DFT-r2SCAN predicts that TbCuB5O10 (space group Ibam) has a conventional cell volume (Z = 4) of 673.9 Å³.

DFT-r2SCAN predicts that K₂BeO₂ (space group P2₁/c, No. 14) has a unit-cell volume (Z = 4) of 317.6 Å³.

r2SCAN+U gives clinopyroxene CoGeO₃ a cell volume V of 443.6 Å³ and a number of formula units Z of 8.

DFT-r2SCAN predicts that Hf3Fe2Rh3Sn3 (space group Imm2) has a unit cell volume (22 atoms) of 384.1 Å³.

DFT-r2SCAN gives AlSe (space group R3m, No. 160) a unit cell volume (hexagonal axes) of 312.7 Å³, a number of formula units Z of 6 and a volume per atom of 26.06 Å³.

SevenNet-l3i5 (machine-learned potential) predicts that Al₃InSb₄ (space group P4̄3m, No. 215) has a cell volume (8 atoms) of 253.2 Å³.

HSE06+D3 gives C₆H₄F₄Br₂P₂ (space group P1̄, No. 2) a unit cell volume of 293.8 Å³, a number of formula units Z of 1 and a volume per atom of 16.32 Å³.

DFT-r2SCAN gives SiGe2N4 (space group P21/m) a volume of the unit cell (Z = 2) of 163.5 Å³ and a volume per atom of 11.68 Å³.

DFT-r2SCAN gives ScTa₅C₅ (space group C2/m, No. 12) a cell volume V (Z = 2) of 265.1 Å³.

DFT-PBEsol gives HfZr3Mo2Si4 (space group Immm) a unit-cell volume of 665.3 Å³ and a number of atoms in the cell of 40.

DFT-r2SCAN gives Sr3Al3Si2 (space group Cmcm) a cell volume of 857.9 Å³, a number of formula units Z of 4 and a volume per atom of 26.81 Å³.

DFT-PBE predicts that HfNbCN (space group P4/mmm, No. 123) has a unit-cell volume of 46.15 Å³ and a number of formula units Z of 1.